Compound; Space group; Theory; Result
quadruple perovskite CdCu3Fe4O12; -; r2SCAN+U; calculated whole band gap of the insulating spin 0.53 eV
La3Ni2Si3 (lanthanum nickel silicide); Cmcm; DFT (r2SCAN); "elastic constant (C11) 138 GPa; elastic constant (C12) 58.6 GPa; elastic constant (C13) 52.6 GPa; elastic constant (C22) 126 GPa; elastic constant (C23) 52.2 GPa; elastic constant (C33) 136 GPa"